Computed values

cubic MoTc₂Si (No. 225) by time-dependent LDA -> main peak position of the TDDFT energy-loss function 25.4 eV
monoclinic LiPS₂ (No. 9) by time-dependent LDA -> main peak position of the TDDFT energy-loss function 19.2 eV
hexagonal V₂CS (No. 194) by time-dependent LDA -> main peak position of the TDDFT energy-loss function 24.3 eV
orthorhombic MnAlSi (No. 43) by time-dependent LDA -> main peak position of the TDDFT energy-loss function 20.1 eV
B2 TiPt by time-dependent r2SCAN -> main peak position of the TDDFT energy-loss function 24.3 eV
monoclinic IrPt₃B₂ (No. 6) by time-dependent LDA -> main peak position of the TDDFT energy-loss function 30.4 eV
Ru2Be (I4/mmm) by time-dependent LDA -> main peak position of the TDDFT energy-loss function 28.6 eV